Simulation summary

## Zr<sub>2</sub>CoAl<sub>3</sub> [R-3m, no. 166]
r²SCAN results
average volume per atom: 16.7 Å³ per atom

## TiTaFe4SnGe [P4/mmm]
r²SCAN results
volumetric mass density: 9.82 g cm⁻³
energy relative to competing phases: 127 meV atom⁻¹
cohesive energy of the solid: 4.91 eV per atom
electronic density of states at the Fermi level N(E<sub>F</sub>): 0.50 per eV per atom

## Mg<sub>2</sub>Pt<sub>9</sub>Ge [P4/mmm, no. 123]
r²SCAN results
Pt 5d partial density of states at the Fermi level per eV per Pt atom: 0.81
Ge 4s partial density of states at the Fermi level per eV per Ge atom: 0.020
Ge 4p partial density of states at the Fermi level per eV per Ge atom: 0.15

## silicon monotelluride [Cm, no. 8]
r2SCAN+rVV10 results
average volume per atom: 30.7 Å³ per atom